Calculated properties

According to r2SCAN with independent particles and HSE06's gap, GaO6TaTi in P4_2nm, no. 102 has a Abbe number of 24.3, a spread of the onset of absorption between polarisations of 0.12 eV, an electronic permittivity by independent particles of 4.89, a limiting solar efficiency of a film 500 nm thick of 0.0 % and an absorption coefficient at 589 nm of 0.00 per μm. At the r2SCAN+rVV10 with independent particles and HSE06's gap level, K4BaU3O12 in Fmm2 shows a Abbe number of 27.5, a spread of the onset of absorption between polarisations of 0.29 eV, an electronic permittivity by independent particles of 3.46, a limiting solar efficiency of a film 500 nm thick of 0.0 % and an absorption coefficient at 589 nm of 0.00 per μm.